DFT results

compound; symmetry; theory; result
wulfenite (lead molybdate); I41/a; r2SCAN+SOC; "volume of the conventional unit cell 358.4 Å³; number of atoms in the cell 24"
Pb3Nb2O8; R-3m; HSE06; "volume of the conventional unit cell (hexagonal axes) 636.2 Å³; number of formula units Z 3"
L10-ordered IrMn; -; HSE06; volume of the conventional unit cell (Z = 1) 28.92 Å³
LaPdNiGe2; P4/nmm; r2SCAN; "volume of the conventional unit cell 180.6 Å³; number of formula units Z 2; volume per atom 18.06 Å³"
rock-salt zinc oxide; -; HSE06; "volume of the conventional unit cell (Z = 4) 78.08 Å³; volume per atom 9.760 Å³"
Ta2Ni5; Ibam; EAM (force field); volume of the conventional unit cell (Z = 4) 352.6 Å³
Cd2Sn2Sb3As; C2; r2SCAN; "volume of the conventional unit cell 531.7 Å³; number of atoms in the cell 16"
B1 yttrium monotelluride; -; PBEsol; "volume of the conventional unit cell 224.9 Å³; number of atoms in the cell 8; volume per atom 28.11 Å³"
Y3Ge4; Cmcm; r2SCAN; "volume of the conventional unit cell 620.5 Å³; number of atoms in the cell 28"
MoN (molybdenum mononitride); P63/mmc; WC; volume of the conventional unit cell (Z = 4) 79.47 Å³
ScGa3Al2; P-3m1; PBEsol; "volume of the conventional unit cell (Z = 1) 101.9 Å³; volume per atom 16.99 Å³"
Mg3Hg4Te3; P-43n; r2SCAN+rVV10; "volume of the conventional unit cell 570.6 Å³; number of formula units Z 2; volume per atom 28.53 Å³"